Calculated properties

Within HSE06, AlInNSb (space group P2₁/m) is found to have a calculated E_g of 0.00 eV. Within r²SCAN, Am₅YN₆ (space group C2/m) is found to have a calculated E_g of 0.00 eV.